| formula | symmetry | functional | result |
|---|---|---|---|
| InLaS3 | #36 | rev-vdW-DF2 | unit cell volume 564.4 Å³; number of formula units Z 4; volume per atom 28.22 Å³ |
| CuGaIrZn | #216 | HSE06 | cell volume V 217.6 Å³; number of atoms in the cell 16; volume per atom 13.60 Å³ |